formula; symmetry; method; result
Sc₂MoO₄(TeO₃)₂; P2₁/c; r2SCAN; "unit cell volume 804.0 Å³; number of formula units Z 4"
zirconium diselenide; Pca2₁; LDA; "unit cell volume (Z = 4) 267.7 Å³; volume per atom 22.31 Å³"
boron phosphide; P-6m2; PET-OMat-S (machine-learned potential); unit cell volume (Z = 1) 20.92 Å³
In₂Al₂NAs₃; Amm2; PET-OMAD-S (machine-learned potential); "volume of the unit cell 347.5 Å³; number of formula units Z 2"
CsKAuTeCl; Cmc2₁; r2SCAN; "conventional cell volume 715.8 Å³; number of atoms in the cell 20"
C4H6N4O3Se2; P-1; r2SCAN+D3(BJ); "unit cell volume 421.2 Å³; number of atoms in the cell 38; volume per atom 11.09 Å³"
LiRuAs; P4/nmm; r2SCAN; unit cell volume (6 atoms) 98.40 Å³
moganite (silica); -; HSE12s; "unit cell volume 479.0 Å³; number of atoms in the cell 36"
dinickel boride; Fddd; r2SCAN; "unit-cell volume 409.9 Å³; number of formula units Z 16"
Pb₇SnS₆Se₂; C2/m; PBEsol; "unit-cell volume 835.7 Å³; number of formula units Z 2"
Cs₃LaPu₂Se₆; C2/m; r2SCAN+rVV10; "conventional cell volume (24 atoms) 825.4 Å³; volume per atom 34.39 Å³"
Mg₂Al₂S₃Te₂; P-3m1; BEEF-vdW; conventional cell volume (Z = 1) 228.0 Å³
Cs₂ScTlCl₆; Fm-3m; LDA; "cell volume (Z = 4) 1232 Å³; volume per atom 30.81 Å³"
SrTiP₂O₈; C2/c; SevenNet-0+D3(BJ) (machine-learned potential); "volume of the unit cell 622.0 Å³; number of atoms in the cell 48"
CaAuAs; P6₃mc; PBEsol; conventional cell volume (Z = 2) 129.8 Å³
CsPbClBr₂; P4/mmm; LDA; "unit cell volume 184.5 Å³; number of formula units Z 1"
Y₂Pt₂Sn; Cmmm; r2SCAN; "unit-cell volume 225.2 Å³; number of formula units Z 2; volume per atom 22.52 Å³"
Ga7P2As4Sb; R3m; MACE-MPA-0 (machine-learned potential); "unit-cell volume (hexagonal axes) 992.0 Å³; number of formula units Z 3"
NiAs-type CuSn; P63/mmc; r2SCAN; "unit-cell volume 74.32 Å³; number of atoms in the cell 4; volume per atom 18.58 Å³"
Ca₆ZrO₈; Fm-3m; r2SCAN0; "cell volume V 860.4 Å³; number of formula units Z 4"
C₇Br₅N; Pc; r2SCAN+rVV10; "unit cell volume 523.7 Å³; number of atoms in the cell 26"
Cd₂VO₄; C2/m; HSE06; "volume of the unit cell (Z = 2) 184.9 Å³; volume per atom 13.21 Å³"
Sc₂Rh₅SnB₂; P4/mbm; r2SCAN; "unit-cell volume (Z = 2) 276.2 Å³; volume per atom 13.81 Å³"
SrGeSO6; P312; r2SCAN+rVV10; "volume of the conventional unit cell 104.7 Å³; number of formula units Z 1"